## Y4IrSe3 (Cmmm)
r2SCAN+rVV10 results
magnetic moment: 0.00 μB/formula unit

## monoclinic TmO2H2Cl (P21/m)
PBE results
remark: 4f moments left out
magnetic moment: 0.00 μB/formula unit

## tetragonal Bi2SnCs2 (P42/mcm)
HSE06 results
magnetic moment: 0.00 μB/formula unit

## rhombohedral RuLaBa2O6 (R-3)
B1WC results
remark: not the ground state
magnetic moment: 3.0 μB/formula unit

## trigonal CoPd (P-3m1)
LDA results
magnetic moment: 2.07 μB/formula unit

## tetragonal Cd3NbZr2 (P4/mmm)
r2SCAN results
magnetic moment: 0.00 μB/formula unit

## RaRh2 (Fd-3m)
r2SCAN results
remark: the magnetic order is undecided
magnetic moment: 0.41 μB/formula unit

## orthorhombic BiSb3Cl2 (Pnma)
HSEsol results
magnetic moment: 0.00 μB/formula unit

## triclinic calcium monoaluminate (CaAl2O4) (P-1)
r2SCAN results
magnetic moment: 0.00 μB/formula unit

## orthorhombic Ga4Zn9Te11 (Pmm2)
r2SCAN+rVV10 results
magnetic moment: 0.00 μB/formula unit

## hexagonal Ga5AuMg3 (P-62m)
r2SCAN results
magnetic moment: 0.00 μB/formula unit

## orthorhombic Pd2V (Cmcm)
BLYP results
remark: other calculations of this phase find no net moment
magnetic moment: 0.70 μB/formula unit

## tetragonal Ta5Ba2O9 (P4/mmm)
r2SCAN results
magnetic moment: 0.00 μB/formula unit

## monoclinic Ta3SiBi2 (Cm)
r2SCAN+rVV10 results
magnetic moment: 0.00 μB/formula unit

## tetragonal Ni3Pt3CoPd (P-4m2)
r2SCAN results
remark: another spin order may be lower
magnetic moment: 5.98 μB/formula unit

## Zr8Co2N (C2/m)
r2SCAN results
magnetic moment: 0.00 μB/formula unit

## rhombohedral Sc2MnO (R3m)
PBEsol results
remark: another spin order may be lower
magnetic moment: 2.50 μB/formula unit

## orthorhombic ZrBeTe (Cmcm)
r2SCAN results
magnetic moment: 0.00 μB/formula unit

## tetragonal Al2PdRhFe2Ti2 (P-4m2)
mBEEF results
remark: another spin order may be lower
magnetic moment: 0.99 μB/formula unit

## ErBi (Fm-3m)
r2SCAN+rVV10 results
remark: 4f moments left out
magnetic moment: 0.00 μB/formula unit

## NbFeB3 (Cmcm)
PBEsol results
magnetic moment: 0.00 μB/formula unit

## orthorhombic VTaFe2O8 (Amm2)
SCAN results
remark: another spin order may be lower
magnetic moment: 10.00 μB/formula unit

## rhombohedral RhCoBr6 (R-3)
HSE06 results
remark: another spin order may be lower
magnetic moment: 4.0 μB/formula unit

## Cr2TiO5 (C2/c)
r2SCAN results
magnetic moment: 0.00 μB/formula unit